Calculated properties

* Mg(AsF6)2 (space group P-1): r2SCAN+rVV10 monolayer thickness between outermost atomic centers 6.80 angstrom, layer-to-layer distance in the crystal 7.96 angstrom, shortest interlayer contact 2.84 angstrom
* Ag3PS4 (010) deposited on CuGaSe2 (101): r2SCAN+rVV10 ideal work of separation (W_sep) 0.354 J/m2, shortest interfacial contact distance 2.16 angstrom, interfacial dipole 0.0747 eV
* monoclinic K3Ho(PO4)2 (space group P21/m), (001) face, outermost layer O, subsurface K: r2SCAN average surface stress (f_xx + f_yy)/2 (positive in tension) 1.5 N/m
* Sc3Ir4Zn (space group P4/mmm): r2SCAN bare Drude plasma energy 5.26 eV, lowest principal unscreened plasma frequency 5.06 eV, ħω of the lowest plasmon 13.40 eV, −ε′/ε″ (633 nm) 0.41, solar absorptance α_s (opaque) 41 %, VLT (10 nm film) 34 %
* cubic SnS2 (space group Fd-3m), missing Sn atom, in the growth limit that most favours this defect: r2SCAN with HSE06 band edges E_form at the VBM (q = -2) 6.34 eV, E_form at the VBM (q = -4) 10.47 eV
* hexagonal TiNbGaN (space group P-6m2): r2SCAN bare Drude plasma energy 4.26 eV, lowest principal unscreened plasma frequency 2.62 eV, ħω of the lowest plasmon 16.31 eV, solar absorptance α_s (opaque) 44 %, VLT (10 nm film) 18 %, hyperbolic window width 0.00 eV
* La2NiGa7 (space group P-4m2): r2SCAN bare Drude plasma energy 3.35 eV, lowest principal unscreened plasma frequency 2.35 eV, ħω of the lowest plasmon 13.75 eV, −ε′/ε″ (633 nm) 0.23, solar absorptance α_s (opaque) 38 %, VLT (10 nm film) 19 %
* wolframite-type MgMoO4, Co dopant on a Mg site, in the growth limit that most favours this defect: r2SCAN with HSE06 band edges (remark: further charges may be stable) E_form at the VBM (q = +3) -3.49 eV, E_form at the VBM (q = +2) -2.81 eV, E_form at the VBM (q = +1) -1.83 eV
* LaS2 (space group Immm): r2SCAN+D4 (remark: doubtful: it includes the strain energy of another functional's geometry) formation energy from the elements -2.2 eV per atom; vs expt.: LaS2 (phase not stated): formation enthalpy -656 kJ/mol, or -2.27 eV/atom (298 K)
* SrNb8O14 (space group Pbam): r2SCAN + spin-orbit coupling (remark: The undoped crystal's own electrons and holes change the coefficient by 10 μV/K or more up to 10¹⁸ per cm³ at 300 K, up to 10²⁰ at 600 K and up to 10²¹ at 900 K, and the second set's often at heavier doping and lower temperature too. Those values, of which some even have their sign reversed, hang on the gap, and on giving electrons and holes the same relaxation time. r2SCAN usually makes a gap too narrow. HSE06 gives these bands a gap of 0.92 eV) intrinsic S_cc(300 K) -603 μV/K, intrinsic S_cc(600 K) -384 μV/K, intrinsic S_cc(900 K) -294 μV/K
* tetragonal Ti4Ir5Ga (space group P4/mmm): r2SCAN perceptual lightness L* 79, a* value -1, CIELAB b* (+ yellow, − blue) 2, C* 2
* trigonal InAl3Bi4 (space group P3m1): rev-vdW-DF2 lowest zone-center optical phonon frequency (negative if imaginary) 25.87 cm^-1
* monoclinic GaAl(PO4)2 (space group C2): r2SCAN electron Fröhlich parameter α_e 2.05, electron-polaron binding energy E_b 172 meV, polaron effective mass m*_p (electron) 0.85 m0, hole Fröhlich coupling constant 5.53, mean longitudinal optical phonon energy 82 meV
* trigonal MgSiTeO6 (space group P-31c): r2SCAN maximum phonon frequency 836 cm^-1, highest zone-center longitudinal optical phonon frequency 836 cm^-1, average phonon frequency 469 cm^-1, θ_D (from mean phonon frequency) 900 K, largest gap in the vibrational density of states (VDOS) 25 cm^-1, zero-point energy (ZPE) 87.3 meV/atom
* orthorhombic Ta2NbGe6 (space group C222): r2SCAN 5d-projected electron count per Ta site in the occupied bands 4.2, Ta 5d-band center vs. E_F (occupied states) -2.86 eV, 4d-projected electron count per Nb site in the occupied bands 4.5, Nb 4d-band center vs. E_F (occupied states) -2.76 eV, 4s-projected electron count per Ge site in the occupied bands 1.3, Ge 4s-band center vs. E_F (occupied states) -9.00 eV
* triclinic C18H14O2S2 (space group P-1), at 2 gigapascals: HISS calculated band gap 1.3 eV